DFT results

formula  symmetry  case  functional  result
zinc-blende InP  -  Na interstitial (Naᵢ)  HSE06 hybrid DFT  (1+/0) charge transition level below the CBM 0.00 eV
rutile SnO2  P42/mnm  interstitial Cu  r2SCAN with HSE06 band edges  (3+/2+) charge transition level below the CBM 2.54 eV; (2+/1+) charge transition level above the VBM 2.19 eV; (2+/1+) charge transition level below the CBM 0.65 eV; (1+/0) charge transition level below the CBM 0.02 eV